DFT results

| formula | symmetry | functional | result |
|---|---|---|---|
| CoPtRhTa | #47 | LDA (VWN) | density of states within about 0.2 eV of the Fermi level 0.760 states/eV per atom; mean Fermi velocity 2.823 10⁵ m/s; spin polarisation near the Fermi level -1.80 %; largest spin moment on one atom 0.222 μB |
| SrBi2SnS5 | P3m1 | r²SCAN with the gap of HSE06, with independent particles | film's extinction coefficient k at 365 nm 1.70; film's refractive index n at 365 nm 4.13 |